Calculated properties

formula  space group  system  theory  result
VCo₅Cu₂  I4/mmm  -  PBEsol+DMFT  maximum long-time d-shell magnetic moment in the paramagnetic phase 0.481 μ_B; maximum instantaneous local moment of a d shell 1.851 μ_B; quasi-particle mass in units of the bare band mass 1.708
LaNiN  P4₂/mmc  -  PBEsol+DMFT  maximum long-time d-shell magnetic moment in the paramagnetic phase 0.016 μ_B; maximum instantaneous local moment of a d shell 0.874 μ_B
Ca₄Mn₃Zn  Pmm2  -  PBEsol+DMFT  maximum long-time d-shell magnetic moment in the paramagnetic phase 3.823 μ_B; maximum instantaneous local moment of a d shell 3.869 μ_B
Zr₄RhGa  I422  neutral Rh vacancy, simulation box of 24 atoms  PBEsol+DMFT  maximum long-time d-shell magnetic moment in the paramagnetic phase 0.000 μ_B; maximum instantaneous local moment of a d shell 1.227 μ_B
Fe₂GaC  P-6m2  -  PBEsol+DMFT  maximum long-time d-shell magnetic moment in the paramagnetic phase 0.711 μ_B; maximum instantaneous local moment of a d shell 1.835 μ_B; quasi-particle mass in units of the bare band mass 2.025
NbZn  P2₁/m  -  PBEsol+DMFT  maximum long-time d-shell magnetic moment in the paramagnetic phase 0.093 μ_B; maximum instantaneous local moment of a d shell 1.764 μ_B; quasi-particle mass in units of the bare band mass 1.115
VMnIrNi  Pmmm  uniaxial strain ∥ [100]: -1%  PBEsol+DMFT  maximum long-time d-shell magnetic moment in the paramagnetic phase 2.244 μ_B; maximum instantaneous local moment of a d shell 2.869 μ_B
Ti3Al  P63/mmc  +5.4% shear strain between [1-100] and [0001]  PBEsol+DMFT  maximum long-time d-shell magnetic moment in the paramagnetic phase 0.165 μ_B; maximum instantaneous local moment of a d shell 1.673 μ_B; quasi-particle mass in units of the bare band mass 1.229
RhCo₂Ni  Pmm2  -  PBEsol+DMFT  maximum long-time d-shell magnetic moment in the paramagnetic phase 0.906 μ_B; maximum instantaneous local moment of a d shell 1.672 μ_B; quasi-particle mass in units of the bare band mass 2.193
Hf₆VSb₂  P-62m  [1-100]–[0001] shear strain: +5.4%  PBEsol+DMFT  maximum long-time d-shell magnetic moment in the paramagnetic phase 0.275 μ_B; maximum instantaneous local moment of a d shell 1.889 μ_B; quasi-particle mass in units of the bare band mass 1.071
TiS₃  P2₁/m  -  PBEsol+DMFT  maximum long-time d-shell magnetic moment in the paramagnetic phase 0.000 μ_B; maximum instantaneous local moment of a d shell 1.487 μ_B
MoBr₆  R-3  at 8 GPa  PBEsol+DMFT  maximum long-time d-shell magnetic moment in the paramagnetic phase 0.106 μ_B; maximum instantaneous local moment of a d shell 1.779 μ_B; quasi-particle mass in units of the bare band mass 1.080